Compound	Symmetry	Functional	Result
SrHg₂Ga₂	I4/mmm	PBEsol	unit-cell volume (10 atoms) 235.0 Å³
SrPtIn2	Cmcm	r²SCAN	cell volume V (16 atoms) 393.1 Å³; volume per atom 24.57 Å³